We ran r²SCAN on wurtzite zinc monosulfide and found that its unit cell volume (4 atoms) is 78.40 Å³ and its volume per atom is 19.60 Å³.
When CoNiAu2Sn8 in I4/mmm is calculated with r2SCAN+rVV10, the unit cell volume is 529.6 Å³ and the number of atoms in the cell is 24.
We ran PBE+D3(BJ) on MoHfS$_3$Te in P3m1, no. 156 and found that its unit cell volume (6 atoms) is 122.3 Å³.
When Pt$_{12}$CoNi$_2$ intermetallic in I4/m, no. 87 is calculated with r²SCAN, the unit cell volume is 438.6 Å³ and the number of formula units Z is 2.